First-principles data

formula, space group, theory, remark, result
Sc6WN8, R3m, DFT (r2SCAN), -, unit cell volume (hexagonal axes) 533.2 Å³; number of formula units Z 3
AlTaS4, I41md, DFT-PBEsol, -, unit cell volume 466.8 Å³; number of atoms in the cell 24
LaPtSbO6, P312, DFT-PBEsol, -, unit cell volume 124.4 Å³; number of atoms in the cell 9
SnWO5, I4mm, DFT-PBE, -, unit cell volume 266.4 Å³; number of formula units Z 2
CoV3O8, Iba2, r2SCAN+U, -, unit cell volume 1185 Å³; number of atoms in the cell 96
antiperovskite Sr3SnO, Pm-3m, DFT-PBEsol, -, unit cell volume 132.6 Å³; number of formula units Z 1
Ti6MnRh5, Cmmm, DFT (r2SCAN), -, unit cell volume 346.3 Å³; number of atoms in the cell 24
Cu3AgNb4O12, P1, PET-OMat-S (machine-learned potential), -, unit cell volume 235.6 Å³; number of formula units Z 1
FePtCo2Mn8, Pm, DFT-PBEsol, doubtful, unit cell volume 132.5 Å³; number of formula units Z 1
In3Ga2B2Bi7, R3m, r2SCAN+SOC, -, unit cell volume (hexagonal axes) 1338 Å³; number of atoms in the cell 42
GeSiO4, P21, DFT-PBE, -, unit cell volume 191.0 Å³; number of formula units Z 2; volume per atom 15.92 Å³
Sc4In3N7, R3m, BEEF-vdW, -, "unit cell volume (hexagonal axes, 42 atoms) 514.1 Å³"